* pyrite-type PdSb2: MACE-MPA-0 (machine-learned potential) unit cell volume (12 atoms) 283.5 Å³
* LaZn5 (P6/mmm): DFT (PBEsol) unit cell volume (6 atoms) 104.1 Å³, volume per atom 17.35 Å³
* PbTe (P6_3/mmc): DFT (r2SCAN) unit cell volume (Z = 2) 141.7 Å³
* wolframite-type ScNbO4 (P2/c): DFT (PBEsol) unit cell volume 138.1 Å³, number of atoms in the cell 12